DFT results

r2SCAN+rVV10 gives NbMoTcS6 (space group P6_3/m) a total spin moment of 0.00 μB per formula unit. r2SCAN+U gives Ba3ZnV4(PO4)8 (space group P1) a total magnetic moment per formula unit of 0.00 μB. r²SCAN gives MnFeIrO6 (space group P4_2nm) a magnetic moment of 6.00 μB/formula unit. r²SCAN predicts that antiperovskite Yb3PbO has a net magnetic moment per f.u. of 0.00 μB. r2SCAN+rVV10 predicts that Cs2NaTaTe4 (space group Fddd) has a total spin moment of 0.00 μB/formula unit. r²SCAN gives Ta3C2 (space group R-3m) a magnetic moment of 0.00 μB per formula unit. r2SCAN+D3 predicts that Ce7Ni3 (space group P63mc) (remark: it relaxed far from the starting structure; in its own antiferromagnetic order) has a total spin moment of 0.00 μB/formula unit. rev-vdW-DF2 gives bismuth antimonide (space group R3m) a magnetic moment of 0.00 μB per formula unit. LDA predicts that stannite-type CuMn2InSe4 (space group I-42m) has a total spin moment of 0.00 μB/formula unit. r²SCAN predicts that Ti2CrNiIr2Ga2 (space group P-4m2) has a magnetic moment per formula unit of 1.08 μB. r²SCAN gives MnPd6Au5 (space group Cmmm) a magnetic moment of 0.00 μB per formula unit. r2SCAN+rVV10 predicts that zinc tin diphosphide (space group P3m1) has a magnetic moment of 0.00 μB per formula unit. r2SCAN+rVV10 predicts that TaV3Te8 (space group P-6m2) (remark: the magnetic order is undecided) has a net magnetisation of 1.79 μB per formula unit. PBEsol predicts that NaAc2RuSe6 (space group Fm-3m) (remark: not the ground state) has a total magnetic moment per formula unit of 1.62 μB. r2SCAN+rVV10 gives BaIn2Bi (space group Cmcm) a magnetic moment of 0.00 μB per formula unit. PBEsol predicts that Co5Ga (space group Cmmm) has a net moment per formula unit of 6.81 μB. HSE12s gives In2Ni2Te (space group P-6m2) (remark: another spin order may be lower) a magnetic moment of 1.12 μB/formula unit. r²SCAN predicts that Cr3GeN (space group P-42_1m) has a net magnetic moment of 0.00 μB/formula unit. r²SCAN predicts that FeGa4Al (space group I4/mcm) has a total spin moment of 1.52 μB/formula unit. TM predicts that Fe3GaSi2 (space group P6/mmm) has a net magnetic moment of 0.00 μB per formula unit. r²SCAN predicts that LuPd2 (space group P6_422) has a net magnetisation of 0.00 μB per formula unit. r²SCAN gives NiRhIr2 (space group P4mm) a total magnetic moment of 0.63 μB per formula unit. PBEsol+SOC gives Pb2MnO2Cl2 (space group I4/mmm) (remark: another spin order may be lower) a net moment per formula unit of 4.75 μB. r²SCAN predicts that silver metaantimonate (space group R-3c) has a total spin moment of 0.00 μB/formula unit.